Simulation summary

Zr2AuNiCu2In2 (P-4m2) by HSE12s+SOC -> cell volume V (Z = 1) 135.2 Å³